| Crystal | Symmetry | Method | Result |
|---|---|---|---|
| Cu2InAlTe4 | I-4 | r²SCAN+rVV10 | basal-plane hole effective mass 0.54 m₀; c-axis hole effective mass 0.52 m₀ |
| C24H30CdN4O10S2 | C2 | r²SCAN+rVV10 | hole effective mass along the b axis 11 m₀; hole eff. mass (4° from ab-plane normal) 19 m₀; m_h at 4° to [100] 44 m₀ |
| CaSnSe2 | P4/nmm | r²SCAN+rVV10 | basal-plane hole effective mass 0.070 m₀; c-axis hole effective mass 3.3 m₀ |
| Sr2CePuO6 | P2_1/c | r²SCAN | hole eff. mass (16° from c) 7.6 m₀; hole effective mass along the b axis 27 m₀; hole effective mass at 16° from the a* axis 39 m₀ |
| C5H4CdN2O5 | P2_1/c | r²SCAN+rVV10 | m_h at 3° to [100] 1.6 m₀; hole effective mass along the b axis 16 m₀; hole eff. mass (3° from ab-plane normal) 39 m₀ |
| FrLiCdPo2 | I-4m2 | r²SCAN+rVV10 | basal-plane hole effective mass 1.2 m₀; c-axis hole effective mass 0.90 m₀ |
| C6H4N10S2Zn | C2/c | r²SCAN+rVV10 | hole effective mass along the b axis 2.8 m₀; hole eff. mass (7° from c) 19 m₀; hole effective mass at 7° from the a* axis 39 m₀ |
| Ag2PbNpBr8 | P-1 | r²SCAN+rVV10 | hole effective mass m_h* at 17° to the [1−10] axis 0.76 m₀; hole eff. mass (20° from ab-plane normal) 0.92 m₀; hole effective mass m_h* at 11° to the [110] axis 14 m₀ |